At the hybrid DFT (HSE06) level, potassium lithium bismuth antimonide (K2Li4BiSb) [Pmm2, #25] shows a volume of 28.3 Å³/atom.

According to hybrid DFT (HSE06), Mg3WN4 [I-42m] has a volume of 12.9 Å³/atom.